With DFT-r2SCAN, we obtain for tetragonal perovskite BaO3Ti a total spin moment of 0.00 μB/formula unit.
Calculations on tetragonal Co2Cu2PdPt in P-4m2, tetragonal with DFT-PBEsol (remark: another spin order may be lower) yield a magnetic moment of 4.45 μB/formula unit.
With revTPSS, we obtain for hexagonal Al3CeNi2 in P6/mmm, hexagonal a net magnetic moment per f.u. of 0.00 μB.
With r2SCAN+rVV10, we obtain for cubic AlCrMnTi in F-43m, cubic (remark: doubtful) a net magnetic moment of 3.95 μB/formula unit.
Calculations on triclinic CrCuNi2O6 in P-1, triclinic with r2SCAN+U yield a magnetic moment per formula unit of 5.0 μB.
With DFT-r2SCAN, we obtain for cubic Li2SnYb in Fm-3m, cubic a magnetic moment of 0.00 μB/formula unit.
Calculations on tetragonal B2CoNbNi in I-4m2, tetragonal with DFT-r2SCAN yield a total magnetic moment per formula unit of 0.00 μB.
With DFT-r2SCAN, we obtain for monoclinic As5NdO15Rb2 in Cc, monoclinic (remark: 4f moments left out) a total spin moment of 0.00 μB per formula unit.
Calculations on cubic Al3Ru4W in Im-3m, cubic with DFT-r2SCAN yield a magnetic moment of 0.00 μB/formula unit.
With DFT-r2SCAN, we obtain for tetragonal O2Sr in I4/mcm, tetragonal a total magnetic moment of 0.00 μB/formula unit.
Calculations on tetragonal HfPd2 in I4/mmm, tetragonal with DFT-r2SCAN yield a net magnetisation of 0.00 μB per formula unit.
Calculations on rhombohedral Br3Cs3I6Sb2 in R3m, rhombohedral with r2SCAN+rVV10 yield a net moment per formula unit of 0.00 μB.
Calculations on orthorhombic Al3Ba4Si in Pmm2, orthorhombic with DFT-r2SCAN yield a total magnetic moment per formula unit of 0.00 μB.
With DFT-r2SCAN, we obtain for orthorhombic Pd3S in Cmcm, orthorhombic a magnetic moment of 0.00 μB per formula unit.
Calculations on tetragonal SbScZr2 in P42/mmc, tetragonal with DFT-r2SCAN (remark: the magnetic order is undecided) yield a net magnetic moment of 0.06 μB per formula unit.
With r2SCAN+rVV10, we obtain for monoclinic GaNiS4Sb in Pm, monoclinic a net magnetisation of 0.00 μB per formula unit.
Calculations on rhombohedral Bi2Pb3Te6 in R-3m, rhombohedral with r2SCAN+rVV10 yield a magnetic moment of 0.00 μB per formula unit.
Calculations on orthorhombic Hf2NZn in Cmcm, orthorhombic with r2SCAN+rVV10 yield a total magnetic moment of 0.00 μB/formula unit.
With DFT-r2SCAN, we obtain for Sc2Co3Cu2Au2 in Fmm2 (remark: another spin order may be lower) a total spin moment per formula unit of 3.61 μB.
Calculations on tetragonal Cu3LiSi in P4/nmm, tetragonal with DFT-r2SCAN yield a magnetic moment of 0.00 μB/formula unit.
Calculations on trigonal As2EuMg2 in P-3m1, trigonal with DFT (LDA) yield a net magnetisation of 6.97 μB per formula unit.
Calculations on GaTa2V2Se8 in Imm2 with DFT-r2SCAN yield a total spin moment of 1.00 μB per formula unit.
With DFT-r2SCAN, we obtain for tetragonal Fe4Zn5 in I4/mmm, tetragonal a net moment per formula unit of 10.57 μB.
Calculations on rhombohedral LuO6Pb2Ta in R3, rhombohedral with r2SCAN+rVV10 yield a total magnetic moment of 0.00 μB per formula unit.